Simulation summary

CrAl (P4/nmm) by r²SCAN -> interband contribution to ε2 at 0.5 eV 4.8, interband contribution to ε2 at 0.75 eV 7.1, interband contribution to ε2 at 1 eV 10, interband contribution to ε2 at 1.25 eV 22, interband contribution to ε2 at 1.5 eV 24, interband contribution to ε2 at 2 eV 23
monoclinic AuAs2 (C2/c) by r²SCAN -> interband contribution to ε2 at 0.5 eV 25, interband contribution to ε2 at 0.75 eV 17, interband contribution to ε2 at 1 eV 13, interband contribution to ε2 at 1.25 eV 8.3, interband contribution to ε2 at 1.5 eV 7.6, interband contribution to ε2 at 2 eV 16
cubic Sr2RhZrO6 (Fm-3m) by r²SCAN -> interband contribution to ε2 at 3 eV 0.68, interband contribution to ε2 at 5 eV 5.2
orthorhombic Au3Al (Immm) by r²SCAN -> interband contribution to ε2 at 3 eV 11, interband contribution to ε2 at 5 eV 4.5
YCo2Ga5 (Immm) by r²SCAN -> interband contribution to ε2 at 0.5 eV 51, interband contribution to ε2 at 0.75 eV 44, interband contribution to ε2 at 1 eV 31, interband contribution to ε2 at 1.25 eV 24, interband contribution to ε2 at 1.5 eV 19, interband contribution to ε2 at 2 eV 17
Sc8C2N3 (C2/m) by r²SCAN -> interband contribution to ε2 at 3 eV 6.6, interband contribution to ε2 at 5 eV 7.7
orthorhombic ZrFe5B2 (Immm) by r²SCAN -> interband contribution to ε2 at 3 eV 15, interband contribution to ε2 at 5 eV 8.1
tetragonal CaPd2Zn2 (I4/mmm) by r²SCAN -> interband contribution to ε2 at 0.5 eV 67, interband contribution to ε2 at 0.75 eV 68, interband contribution to ε2 at 1 eV 46, interband contribution to ε2 at 1.25 eV 31, interband contribution to ε2 at 1.5 eV 19, interband contribution to ε2 at 2 eV 11